cubic AlCr₅Se₈ [F-43m] by r2SCAN -> bulk elastic modulus 77 GPa